First-principles data

Compound, Symmetry, System, Theory, Remark, Result, experiment
Rb2ThPuSe4, P2/m, -, r²SCAN+rVV10, -, main component Vzz of the EFG tensor at Th -9.69 ×10²¹ V/m²; asymmetry parameter of the electric field gradient at Th 0.99; magnitude of e²qQ/h at the Th site 729 MHz; highest Th NQR frequency 193 MHz, -
Sn, Cmcm, +1.5% biaxial strain in the (001) plane, r2SCAN, -, longest Sn bond length in the first coordination shell 2.886 Å; out-of-plane strain ε⊥ for the (001) orientation -0.899 %, -
Fm-3m CaSe(100) on Pnma MoO3(100), -, -, r²SCAN+rVV10 with HSE06 band edges, -, valence band lineup (CaSe measured from MoO3) 2.81 eV; conduction band lineup (CaSe measured from MoO3) 2.45 eV, -
orthorhombic C3H9NO3S, P212121, -, r²SCAN+rVV10, -, magnitude of e²qQ/h at the S site 1.90 MHz; highest S NQR frequency 1.02 MHz, -
monoclinic VOF3, P21/c, -, r²SCAN+rVV10, -, hull distance 15 meV per atom; cohesive energy 4.96 eV/atom; density 3.23 g/cm3, "VOF3 (phase not stated): density = 2.459 g/cm³ (293 K, pycnometry)"
LiCl(100) [Fm-3m] on top of Li2S(111) [Fm-3m], -, -, r²SCAN+rVV10, -, ideal work of separation (W_sep) 0.374 J m⁻²; minimum interfacial distance 2.44 Å; interface dipole potential step ΔV 0.504 eV, -
orthorhombic Cs2LiMnO4, Cmc21, calculated at 300 K, r²SCAN+U, -, median group velocity vg of the heat carriers in the direction of maximum thermal conductivity 1.5 km s⁻¹; median lifetime of heat-carrying phonons along the direction of highest thermal conductivity 5.9 ps, -
orthorhombic FeIr5, Cmmm, -, revTPSS, -, net magnetic moment μ 0.0 μB per atom, -
tetragonal FeRh4CuGa2, P4/mmm, -, r2SCAN, -, second-order elastic constant C11 359 GPa; second-order elastic constant C12 120 GPa; second-order elastic constant C13 174 GPa; second-order elastic constant C33 299 GPa; second-order elastic constant C44 116 GPa; second-order elastic constant C66 61.7 GPa, -
monoclinic ZrO2, P21/c, vacancy of O next to a vacancy of O, r2SCAN, -, "association energy ((V_O–V_O)²⁻ formed from V_O⁻ + V_O⁻, energy cost of separating the pair) 0.22 eV", -
trigonal Sr2Zn2O2SeS, P3m1, hole-type charge carriers, r²SCAN + spin-orbit coupling, -, maximum PF/τ at 300 K with a Seebeck coefficient of at least 100 μV/K in magnitude 3.6 ×10¹⁰ W/(m K² s); maximum PF/τ at 600 K with a Seebeck coefficient of at least 100 μV/K in magnitude 9.7 ×10¹⁰ W/(m K² s), -
orthorhombic Dy4GaSbS9, Aea2, based on the r2SCAN crystal structure, HSE06, 4f levels left out, theoretical Eg 3.1 eV, band gap = 2.58 eV (orthorhombic)